## LiZrIrPb (F-43m)
PBEsol on HSE06 bands+SOC results
μp at room temperature (isotropic average): 99.19 cm²/(V s)